Task: estimate the r²SCAN result for Zn2SnGeP4 (I-4).
Answer: C_V,m at 50 K 44.0 J/(mol K), C_V,m at 100 K 95.2 J/(mol K), C_V,m at 200 K 154.4 J/(mol K), C_V,m at 298 K 176.8 J/(mol K), C_V,m at 600 K 193.6 J/(mol K) and C_V,m at 1000 K 197.6 J/(mol K)

Q: What does r²SCAN give for CrFe6Ge (P4/mmm)?
A: The distance to the convex hull is 116 meV atom⁻¹, the cohesive energy is 4.35 eV per atom, the Fermi-level density of states is 0.91 per eV per atom, the bare electronic specific heat coefficient γ is 17.12 mJ/(mol K²) and the calculated density is 7.97 g/cm^3.

Task: estimate the r²SCAN result for tetragonal Au4Cu15Ge (P4/mmm).
Answer: distance to the convex hull 10 meV atom⁻¹, cohesive energy 3.82 eV per atom, Fermi-level density of states 0.32 per eV per atom, bare electronic specific heat coefficient γ 15.2 mJ/(mol K²), calculated density 11.67 g/cm^3 and energy of formation including the spin-orbit interaction -0.033 eV per atom

Q: What does PBEsol+DMFT give for Zr2TiCN2 (P3m1) (+3.6% shear strain between [0001] and [1-100])?
A: The Sommerfeld parameter γ is 4.914 mJ/(mol K²).

Q: What does r²SCAN give for Sc4Mg3Al (R-3m)?
A: The distance to the convex hull is 7 meV atom⁻¹, the cohesive energy is 3.27 eV per atom, the Fermi-level density of states is 0.90 per eV per atom, the bare electronic specific heat coefficient γ is 16.96 mJ/(mol K²) and the calculated density is 2.63 g/cm^3.

Task: estimate the PBEsol+DMFT result for cubic MoC (Fm-3m).
Answer: Sommerfeld parameter γ 3.056 mJ/(mol K²)
As measured, MoC (phase not stated) has a Sommerfeld coefficient of 4.4 mJ/(mol K²) (nearly stoichiometric, composition closest to 1:1).

Task: estimate the r²SCAN+rVV10, harmonic, at constant volume result for orthorhombic AgSbTeS (Pnma).
Answer: lattice specific heat at 298 K in the harmonic approximation (r2SCAN) 95.6 J/(mol K)

Task: estimate the r²SCAN result for rhombohedral Rh3La2Si (R-3m).
Answer: distance to the convex hull 62 meV atom⁻¹, cohesive energy 5.73 eV per atom, Fermi-level density of states 0.46 per eV per atom, bare electronic specific heat coefficient γ 6.48 mJ/(mol K²) and calculated density 9.18 g/cm^3

Q: What does r²SCAN give for rhombohedral IrEuCa2O6 (R-3)?
A: The distance to the convex hull is 61 meV atom⁻¹, the cohesive energy is 5.45 eV per atom, the Fermi-level density of states is 0.35 per eV per atom, the bare electronic specific heat coefficient γ is 8.1 mJ/(mol K²), the calculated density is 6.43 g/cm^3 and the energy of formation including the spin-orbit interaction is -2.415 eV per atom.

Task: estimate the r²SCAN result for CsCl-type LaZn (Pm-3m).
Answer: distance to the convex hull 0.0 meV atom⁻¹, cohesive energy 3.03 eV per atom, Fermi-level density of states 0.98 per eV per atom, bare electronic specific heat coefficient γ 4.64 mJ/(mol K²) and calculated density 6.42 g/cm^3

Task: estimate the r²SCAN result for cubic Be22Tc (Fd-3m).
Answer: C_V,m at 50 K 7 J/(mol K), C_V,m at 100 K 60 J/(mol K), C_V,m at 200 K 239 J/(mol K), C_V,m at 298 K 363 J/(mol K), C_V,m at 600 K 506 J/(mol K) and C_V,m at 1000 K 547 J/(mol K)

Q: What does r²SCAN give for rhombohedral CdCN2 (R-3m)?
A: The C_V,m at 50 K is 15.6 J/(mol K), the C_V,m at 100 K is 36.4 J/(mol K), the C_V,m at 200 K is 58.4 J/(mol K), the C_V,m at 298 K is 69.2 J/(mol K), the C_V,m at 600 K is 84.0 J/(mol K) and the C_V,m at 1000 K is 92.0 J/(mol K).

Task: estimate the PBEsol result for tetragonal NiLuSiN (P4/nmm).
Answer: lowest q = 0 optical phonon frequency ν_opt (minus sign if imaginary) 99.17 1/cm, average linear CTE at 300 K 8.842 ×10⁻⁶ K⁻¹, Gruneisen gamma at 300 K 1.643, constant-pressure heat capacity at 300 K 84.04 J/(mol K) and entropy at 298.15 K 95.20 J/(mol K)

Task: estimate the PET-MAD, harmonic, at constant volume, on a structure that the potential relaxed and DFT didn't result for Ba3Y2P4 (C2/c).
Answer: lattice specific heat C_v at 298 K (harmonic phonons, ML potential) 212.4 J/(mol K)

Q: What does PBEsol give for orthorhombic CSi11 (Pmm2)?
A: The lowest q = 0 optical phonon frequency ν_opt (minus sign if imaginary) is 105.0 1/cm, the average linear CTE at 300 K is 2.192 ×10⁻⁶ K⁻¹, the Gruneisen gamma at 300 K is 0.375, the constant-pressure heat capacity at 300 K is 232.7 J/(mol K) and the entropy at 298.15 K is 225.2 J/(mol K).

Task: estimate the PBEsol+DMFT result for cubic AlNiSb (F-43m).
Answer: Sommerfeld parameter γ 2.109 mJ/(mol K²)